First-principles data

Ta2YLaO8 (C2, No. 5) was studied in PBEsol, where its unit cell volume (Z = 2) equals 307.3 Å³.

BaSrYAsO6 (F-43m) was studied in MS-B86bl, where its volume of the unit cell equals 550.2 Å³ and its number of atoms in the cell equals 40.

Pt3Si (I4/mcm) was studied in r2SCAN+SOC, where its volume of the conventional unit cell equals 235.2 Å³ and its number of atoms in the cell equals 16.

AuTa (Cmme, No. 67) was studied in LDA, where its cell volume (Z = 4) equals 135.5 Å³.

PbCO3 (Pmmn) was studied in r²SCAN, where its unit-cell volume (10 atoms) equals 124.1 Å³.

B2 FeCo was studied in PBE, where its volume of the unit cell equals 22.96 Å³, its number of formula units Z equals 1 and its volume per atom equals 11.48 Å³.

IrNi5Ge3 (Amm2, No. 38) was studied in PBEsol, where its unit cell volume equals 215.9 Å³ and its number of atoms in the cell equals 18.

NiCsCl3 (P63/mmc, No. 194) was studied in PBEsol+U, where its cell volume V equals 256.6 Å³, its number of formula units Z equals 2 and its volume per atom equals 25.66 Å³.

Within HSE06, Ba2Zn2Se3S (Pm) is found to have a volume of the conventional unit cell (8 atoms) of 277.3 Å³ and a volume per atom of 34.66 Å³.

Within r2SCAN+rVV10, CmI2Br (C2/m) is found to have a unit-cell volume of 676.0 Å³ and a number of atoms in the cell of 16.

Ta3Ti2HfN6 (Pmm2, No. 25) was studied in r²SCAN, where its volume of the conventional unit cell (12 atoms) equals 125.4 Å³.

C8H8OSe2 (P-1) was studied in HSE06+D3, where its volume of the unit cell (Z = 2) equals 427.7 Å³.